{"formula": "WC-type NbN", "case": "Au as a dilute alloying solute", "xc": "DFT (r2SCAN)", "remark": "it replaces Nb; with a chemical potential of -1.63 eV for the replaced atom", "dissolution energy from the elemental solute [eV]": 4.12}
{"formula": "C4H6O6Zn", "sg": "P21/c, No. 14", "xc": "r2SCAN+rVV10 and r2SCAN", "Fröhlich polaron constant α of conduction electrons": 7.83, "effective LO phonon energy ħω_LO [meV]": 49}
{"formula": "Ni3Fe", "sg": "C2/m, No. 12", "lab value": "Ni3Fe (Pm-3m): saturation magnetisation = 1.265 T (300 K)", "xc": "DFT (r2SCAN)", "magnetic polarization J [T]": 1.36, "spin polarization ratio at the Fermi level [%]": -70}
{"formula": "NiP3", "sg": "Im-3, No. 204", "xc": "DFT (r2SCAN)", "λ": 0.57, "partial λ of the lowest three phonon branches relative to λ_tot [%]": 6, "superconducting T_c [K]": 4.8, "anisotropic superconducting transition temperature [K]": 5.2, "McMillan superconducting critical temperature [K]": 5.3, "Allen-Dynes superconducting critical temperature [K]": 5.4}
{"formula": "SrHfAs2O8", "sg": "C2/m, No. 12", "xc": "DFT (r2SCAN)", "calculated minimum direct band gap with spin-orbit coupling [eV]": 4.63}
{"formula": "Ta–Ti–Si–O glass (16.8 at.% Ta, 9.8 at.% Ti, 4 at.% Si and 69.5 at.% O)", "xc": "DFT (r2SCAN)", "remark": "a learned potential made the glass", "static dielectric constant ε_0": 15.882}
{"formula": "InTl3Cs2I6", "sg": "C2/m, No. 12", "xc": "r2SCAN+rVV10", "enthalpy of formation [eV per atom]": -1.00}
{"formula": "AgBiO2", "sg": "P21/m", "xc": "r2SCAN+rVV10", "mean atomic volume [Å3/atom]": 16.8}
{"formula": "Si–Sc–O–N glass (34.3 at.% Si, 1.8 at.% Sc, 49.2 at.% O and 14.7 at.% N)", "xc": "DFT (r2SCAN)", "remark": "a learned potential made the glass", "energy of formation per atom [eV per atom]": -2.430}
{"formula": "Y2Ag2Te3Se", "sg": "Cm", "xc": "HSE06 with spin–orbit coupling", "carrier concentration n = p in the undoped material at 600 K [cm^-3]": 2.4e+14, "carrier concentration n = p in the undoped material at 900 K [cm^-3]": 2.5e+16}
{"formula": "CuTi5S10", "sg": "P-1", "xc": "DFT (r2SCAN)", "bulk modulus [GPa]": 57}
{"formula": "Al3B5N5P3", "sg": "P3m1", "xc": "rev-vdW-DF2", "mean atomic volume [Å3/atom]": 10.6}
{"formula": "LiNaS", "sg": "P4/nmm, No. 129", "case": "Pb on the Na site (Pb_Na), dopant: Pb, 12.5%", "xc": "DFT (r2SCAN)", "total spin magnetic moment of the cell [μ_B]": 1, "maximum site-projected spin moment [μ_B]": 0.313}
{"formula": "Ni3BeO4", "sg": "R3m, No. 160", "xc": "hybrid DFT (HSE06)", "mean atomic volume [Å3/atom]": 8.8}
{"formula": "ThP2", "sg": "Pnma, No. 62", "xc": "DFT (r2SCAN)", "magnetic moment [Bohr magnetons per atom]": 0.00}
{"formula": "HfTiO4", "sg": "P2/c", "case": "holes", "xc": "HSE06 with spin–orbit coupling", "thermopower S with 1e+18 carriers/cm³ at 300 K [uV/K]": 659, "thermopower S with 1e+19 carriers/cm³ at 300 K [uV/K]": 461, "thermopower S with 1e+20 carriers/cm³ at 300 K [uV/K]": 271, "thermopower S with 1e+21 carriers/cm³ at 300 K [uV/K]": 118}
{"formula": "BaS2C2N2", "sg": "C2/c, No. 15", "xc": "r2SCAN shifted to the HSE06 gap", "long-wavelength refractive index": 1.87, "high-frequency relative permittivity": 3.51, "index of refraction at 589 nm": 1.92, "static electronic birefringence": 0.413, "birefringence at a wavelength of 589 nm": 0.460, "Abbe number (ν_d)": 24}
{"formula": "B-Ta2O5", "case": "O monovacancy (V_O), 8f site, fractional coordinates 0.11, 0.45, 0.97", "xc": "r2SCAN with HSE06 band edges", "remark": "further charges may be stable", "zero-phonon line energy E_ZPL for capture of a hole by the defect with charge +1 [eV]": 3.84, "lattice relaxation energy for hole capture by the +1 charge state [eV]": 0.99, "average phonon energy for hole capture in charge state +1 [meV]": 74, "HR factor S, lower limit (h⁺ capture, charge state +1)": 13.5, "classical barrier ΔE_b for non-radiative hole capture in the +1 charge state [eV]": 2.05, "E_em (radiative h⁺ capture, initial charge +1) [eV]": 2.85}
{"formula": "Mg4TeSe3", "sg": "R3m, No. 160", "case": "Te monovacancy (V_Te)", "xc": "r2SCAN+rVV10 with HSE06 band edges", "E_ZPL (electron capture, initial charge +1) [eV]": 1.59, "relaxation energy for electron capture in charge state +1 [eV]": 0.84, "mean phonon energy E_ph for capture of an electron by the +1 charge state [meV]": 23, "Huang–Rhys factor S (lower bound, electron capture, q = +1)": 36.0, "classical activation energy for non-radiative electron capture by a centre of charge +1 [eV]": 0.17, "peak emission energy E_em for electron capture at charge +1 (if radiative) [eV]": 0.75}
{"formula": "Zn2TeSe", "sg": "I-42d, No. 122", "xc": "Boltzmann equation in r2SCAN", "r2SCAN BTE coherent share of κ_lat at 300 K [%]": 1.60, "r2SCAN Boltzmann-transport lattice thermal conductivity anisotropy (highest/lowest direction) at 300 K": 1.02, "worst-direction phonon thermal conductivity k_ph at 300 K (Boltzmann transport, r2SCAN) [W/(m·K)]": 11.03, "average relative linewidth ⟨Γ/ω⟩ at 300 K from the r2SCAN phonon Boltzmann equation [%]": 0.92, "mean κ_lat at T = 300 K obtained by solving the phonon Boltzmann equation with r2SCAN force constants [W/(m·K)]": 11.16}
{"formula": "VAc2CaO6", "sg": "P21/c, No. 14", "xc": "hybrid DFT (HSE06)", "magnitude of the largest V magnetic moment within atomic spheres [μ_B]": 0.78}
{"formula": "GeTeBr", "sg": "C2/m, No. 12", "xc": "r2SCAN+rVV10", "NN Ge–Br separation [Å]": 2.40, "shortest Te–Te distance [Å]": 2.77}
{"formula": "MnMg6CaO8", "sg": "P4/mmm, No. 123", "xc": "r2SCAN+U", "electron DOS effective mass [mₑ]": 0.35, "effective density of states in the conduction band at 300 K [cm^-3]": 5.3e+18, "energy separation to the next conduction band of the same spin [eV]": 0.86, "hole mass [mₑ]": 2.5, "DOS effective mass m*_DOS (holes) [mₑ]": 7.0, "N_V (300 K) [cm^-3]": 4.6e+20}
{"formula": "B1 MgO", "case": "H-vacancy pair (H_i–V_O)", "xc": "hybrid DFT (HSE06)", "remark": "shallow levels aren't counted", "highest thermodynamically stable charge state [e]": 3}